Simulation summary

Calculations on CdO in P63/mmc with r2SCAN yield a conventional cell volume of 61.28 Å³ and a number of formula units Z of 2.
With GFN1-xTB (tight binding), we obtain for Ti6AlN7 in C2/m a conventional cell volume (28 atoms) of 241.2 Å³.
Calculations on Ir2CaGe2 in Fmmm with PET-OMAD-S (machine-learned potential) yield a conventional cell volume of 352.9 Å³ and a number of atoms in the cell of 20.
With HSE06, we obtain for MoZr2Ge2 in P4/mbm a conventional cell volume (10 atoms) of 176.6 Å³.